{"formula": "Ni2AgAl3", "sg": "P4/mmm", "xc": "PBEsol+DMFT", "γ [mJ/(mol K²)]": 4.398}
{"formula": "intermetallic FeRh₂Pt", "sg": "I4̄m2, No. 119", "xc": "r2SCAN", "E_above_hull [meV atom⁻¹]": 40, "atomization energy per atom [eV per atom]": 5.48, "density of states at the Fermi level [per eV per atom]": 0.94, "bare Sommerfeld coefficient [mJ/(mol K²)]": 8.84, "density ρ [g/cm3]": 13.66, "formation energy with SOC [eV per atom]": -0.170}